SCAN+rVV10 predicts that tetragonal MgBaPF (#129) has a unit cell volume of 174.2 Å³ and a number of atoms in the cell of 8.
r2SCAN+rVV10 gives AgSiTe2 (P21/c) a unit cell volume of 944.3 Å³ and a number of atoms in the cell of 32.
rVV10 predicts that trigonal SnInSe3 (#162) has a unit cell volume (10 atoms) of 288.7 Å³.
r2SCAN+U predicts that rhombohedral CoCaSr3O6 (#167) has a unit cell volume (hexagonal axes) of 902.2 Å³, a number of formula units Z of 6 and a volume per atom of 13.67 Å³.
MACE-MPA-0 (machine-learned potential) predicts that Pd16SbPI2 (I-4) has a unit cell volume (40 atoms) of 689.7 Å³ and a volume per atom of 17.24 Å³.
r2SCAN gives hexagonal GeO2 a unit cell volume (Z = 3) of 122.3 Å³.
r2SCAN predicts that trigonal Al3Cu2 (#164) has a unit cell volume of 72.70 Å³ and a number of formula units Z of 1.
HISS+SOC gives trigonal Mo3CrC2N2 (#156) a unit cell volume (8 atoms) of 74.61 Å³.
HSE06 predicts that tetragonal TiLi2N2 (#115) has a unit cell volume (Z = 1) of 48.90 Å³.
PET-OMat-S (machine-learned potential) predicts that Ni3Sn2Sb2 (Cm) has a unit cell volume (14 atoms) of 258.5 Å³.
HSE06 gives tetragonal AlGaCu2Te4 (#82) a unit cell volume (16 atoms) of 442.7 Å³ and a volume per atom of 27.67 Å³.
PET-OMat-S+D3(BJ) (machine-learned potential) gives TaCl2I2 (Immm) a unit cell volume of 599.0 Å³, a number of atoms in the cell of 20 and a volume per atom of 29.95 Å³.
r2SCAN+U predicts that HT-CoLiO2 has a unit cell volume (hexagonal axes, 12 atoms) of 95.52 Å³.
r2SCAN+D4 gives monoclinic As2STe2 (#10) a unit cell volume (Z = 2) of 257.5 Å³ and a volume per atom of 25.75 Å³.
r2SCAN gives monoclinic SnZn2SiN4 (#6) a unit cell volume (8 atoms) of 97.15 Å³.
r2SCAN+D3(BJ) gives Pt3TeS2Se3 (Cm) a unit cell volume of 378.5 Å³ and a number of formula units Z of 2.